compound	space group	case	method	frequency at which the normalised accumulated lattice thermal conductivity for 100 nm crystallites reaches 50% [1/cm]	frequency at which the normalised accumulated lattice thermal conductivity for 100 nm crystallites reaches 90% [1/cm]
MgAlB14	Imma	at 600 K	r2SCAN	227	587